DFT results

| Formula | Space group | Case | Method | Remark | Result |
|---|---|---|---|---|---|
| Ba2TiSi2O8 | P4bm | P on Si's site, in the growth that favours it most | r2SCAN with HSE06 band edges | further charges may be stable | formation energy in the +1 charge state with the Fermi level at the valence band maximum -3.40 eV; formation energy in the -1 charge state with the Fermi level at the valence band maximum 6.72 eV |
| double perovskite Ca2NaIO6 | - | substitutional magnesium impurity at the sodium site (Mg(Na)), at the chemical potentials of the host's decomposition phases | r2SCAN with HSE06 band edges | - | formation energy in the +1 charge state with the Fermi level at the valence band maximum -1.53 eV |
| Hf2ON2 | P1 | Al on Hf's site, site 1a at 0.53 0.76 0.72, in the growth that favours it most | r2SCAN with HSE06 band edges | further charges may be stable | formation energy in the -1 charge state with the Fermi level at the valence band maximum 3.89 eV |
| ZnInAlO4 | Cmcm | Mg on Al's site, in the growth that favours it most | r2SCAN with HSE06 band edges | further charges may be stable | formation energy in the 0 charge state with the Fermi level at the valence band maximum 1.31 eV; formation energy in the -1 charge state with the Fermi level at the valence band maximum 2.71 eV |
| La3Au3Bi4 | I-43d | Sn on Bi's site, in the growth that favours it most | r2SCAN+rVV10 with HSE06 band edges | - | formation energy in the 0 charge state with the Fermi level at the valence band maximum 0.30 eV; formation energy in the -1 charge state with the Fermi level at the valence band maximum 0.40 eV |
| BeHgSe2 | Pna2_1, No. 33 | substitutional nickel impurity at the mercury site (Ni(Hg)), under the most favorable growth conditions for the defect | r2SCAN with HSE06 band edges | further charges may be stable | formation energy in the +2 charge state with the Fermi level at the valence band maximum 1.19 eV; formation energy in the +1 charge state with the Fermi level at the valence band maximum 0.53 eV; formation energy in the 0 charge state with the Fermi level at the valence band maximum 0.61 eV; formation energy in the -1 charge state with the Fermi level at the valence band maximum 2.12 eV; formation energy in the -2 charge state with the Fermi level at the valence band maximum 4.57 eV |
| Cu2SiSeS2 | Imm2, No. 44 | copper on the silicon site (Cu(Si)), under the most favorable growth conditions for the defect | r2SCAN with HSE06 band edges | further charges may be stable | formation energy in the 0 charge state with the Fermi level at the valence band maximum 1.51 eV; formation energy in the -1 charge state with the Fermi level at the valence band maximum 1.61 eV; formation energy in the -2 charge state with the Fermi level at the valence band maximum 2.76 eV; formation energy in the -3 charge state with the Fermi level at the valence band maximum 4.58 eV |
| CuBSe2 | Pna2_1, No. 33 | copper self-interstitial (Cu(i)), under the most favorable growth conditions for the defect | r2SCAN with HSE06 band edges | further charges may be stable | formation energy in the +1 charge state with the Fermi level at the valence band maximum 1.25 eV; formation energy in the 0 charge state with the Fermi level at the valence band maximum 2.93 eV |